Ti-W-Cu-Ni compound TiWCuNi (F-43m)
functional: PBEsol
volume of the unit cell (Z = 4): 213.9 Å³

BaNb3O6 (P-62m)
functional: r2SCAN
volume of the unit cell: 151.6 Å³
number of atoms in the cell: 10

GeSc2Se2Te2 (P1)
functional: PBEsol
volume of the unit cell: 354.3 Å³
number of formula units Z: 2

cesium copper oxide Cs3CuO (P6_3/mmc)
functional: PBEsol
volume of the unit cell (Z = 2): 373.0 Å³